DFT results

SrMoN3 (P1) by DFT-r2SCAN -> theoretical E_g 0.83 eV